First-principles data

Crystal, Space group, Functional, Calculated onset above band gap [eV], Onset of direct absorption at 10 per μm [eV], Direct absorption at 589 nm [per μm], Efficiency of an ideal solar cell 0.5 μm thick by direct absorption [%]
Ba4TiN4, "P-1, #2", r2SCAN shifted to the HSE06 gap, 0.19, 2.70, 2.0, 23.5
MgZrNi2Bi2, "I-42d, #122", r2SCAN shifted to the HSE06 gap, 0.30, 0.87, 48, 5.0
UVCl6, "C2/m, #12", r2SCAN+U+rVV10 shifted to the HSE06 gap, 0.00, 2.35, 0.00, 10.1
CsPuHBr6, "P1, #1", r2SCAN+rVV10 shifted to the HSE06 gap, 0.06, 3.93, 1.5, 18.6
Sr2CeTcO6, P21/c, r2SCAN shifted to the HSE06 gap, 0.37, 3.16, 0.00, 6.0
Na2InGaTe4, "I-4, #82", r2SCAN+rVV10 shifted to the HSE06 gap, 0.15, 2.96, 0.00, 14.4
GeSb2Te4, "Pbam, #55", r2SCAN+rVV10 shifted to the HSE06 gap, 0.69, 1.20, 39, 5.3
Ag2BeGeSe4, I-4, r2SCAN shifted to the HSE06 gap, 0.14, 2.53, 3.2, 24.5